Computed values

In2SnO5 (Pnma, orthorhombic); HSE06; total magnetic moment 0.00 μB per formula unit
La2PtBiSb (P3m1, trigonal); r2SCAN+D4; total magnetic moment 0.00 μB per formula unit
CaAl3(NO2)F12 (R-3m, rhombohedral); r2SCAN+rVV10; total magnetic moment 0.00 μB per formula unit
MgCoN (P42/mmc); PBEsol (remark: the magnetic order is undecided); total magnetic moment 0.00 μB per formula unit
WReSi4 (Cmmm, orthorhombic); r²SCAN; total magnetic moment 0.00 μB per formula unit
Sc2Fe3Si (P63/mmc, hexagonal); r²SCAN; total magnetic moment 0.00 μB per formula unit
VO2 (I4/m, tetragonal); HSE03 (remark: other calculations of this phase find no net moment); total magnetic moment 1.00 μB per formula unit
FeB2 (Pnma); r²SCAN; total magnetic moment 0.00 μB per formula unit
Rb2CeCuF8 (P-1, triclinic); r²SCAN; total magnetic moment 1.00 μB per formula unit
BaEuAl4O8 (Imm2, orthorhombic); r²SCAN; total magnetic moment 7.0 μB per formula unit
CuPS (P61); r2SCAN+rVV10; total magnetic moment 0.00 μB per formula unit
kesterite-type Cu2NiSnS4; PBEsol (remark: other calculations of this phase find no net moment); total magnetic moment 0.57 μB per formula unit
BaFeO3 (Cmcm, orthorhombic); r2SCAN+U; total magnetic moment 0.00 μB per formula unit
V6NiSi (Pm-3, cubic); WC (remark: doubtful: the smearing may have much effect on the result); total magnetic moment 0.00 μB per formula unit
AgS4 (C2/c, monoclinic); PBE; total magnetic moment 0.00 μB per formula unit
Na4NpO4 (C2/m, monoclinic); r²SCAN; total magnetic moment 0.00 μB per formula unit
NiBi2O6 (P42/mnm); PBEsol+SOC (remark: doubtful; other calculations of this phase find no net moment); total magnetic moment 1.22 μB per formula unit
Sc5ZrCu4 (P4mm); r²SCAN (remark: the magnetic order is undecided); total magnetic moment 0.76 μB per formula unit
RbLiWO4 (I-4, tetragonal); HSE06; total magnetic moment 0.00 μB per formula unit
GdFe2Ge2 (I4/mmm, tetragonal); r²SCAN (remark: the magnetic order is undecided); total magnetic moment 12.36 μB per formula unit
Mg6Ge2Si (Immm, orthorhombic); r²SCAN; total magnetic moment 0.00 μB per formula unit
Y2BiO3Br3 (C2/m, monoclinic); r2SCAN+rVV10; total magnetic moment 0.00 μB per formula unit
Na3TlBr4 (Pm-3m, cubic); r2SCAN+rVV10; total magnetic moment 0.00 μB per formula unit
MgMnSi (P4/nmm); rev-vdW-DF2 (remark: other calculations of this phase find no net moment); total magnetic moment 1.60 μB per formula unit
CuHgZn2InS5 (P1); r²SCAN; total magnetic moment 0.00 μB per formula unit
UIrPb2 (Immm, orthorhombic); r²SCAN (remark: doubtful: it relaxed to a cell whose proportions differ from the given one's by over 8%; another spin order may be lower); total magnetic moment 2.78 μB per formula unit
V2O2(OH)3 (Cm); r2SCAN+U+rVV10; total magnetic moment 0.00 μB per formula unit
Ba2ScHO3 (I4mm, tetragonal); r2SCAN+rVV10; total magnetic moment 0.00 μB per formula unit
PbGe7O16 (P2); HSE06; total magnetic moment 0.00 μB per formula unit
Li3Sr3MgGa5Al8N16 (P1, triclinic); r²SCAN; total magnetic moment 0.00 μB per formula unit
Zr3Mo3Sb4Te10 (R3m, rhombohedral); r2SCAN+rVV10; total magnetic moment 0.00 μB per formula unit
KCuCoF7 (Imma, orthorhombic); r2SCAN+U; total magnetic moment 2.0 μB per formula unit